formula, symmetry, method, result
Ga4AsSb3, R3m, SevenNet-0 (machine-learned potential), unit-cell volume (hexagonal axes) 681.8 Å³; number of formula units Z 3
Zn3Ti2O7, Cmc21, HSE06, unit-cell volume (Z = 4) 488.6 Å³
NbTi2, Fd-3m, r2SCAN+rVV10, unit-cell volume (Z = 8) 419.5 Å³
BaEu(CN2)Br2, Cm, r2SCAN, unit-cell volume (14 atoms) 344.4 Å³; volume per atom 24.60 Å³
Y2Pt4InAl, P-3m1, r2SCAN, unit-cell volume 155.6 Å³; number of formula units Z 1; volume per atom 19.45 Å³
Nb2AuC, Cmcm, r2SCAN, unit-cell volume (Z = 4) 234.9 Å³
BiScTe3, R3m, vdW-DF-cx, unit-cell volume (hexagonal axes) 468.9 Å³; number of formula units Z 3
LaSc, P4/mmm, LDA, unit-cell volume (Z = 1) 54.62 Å³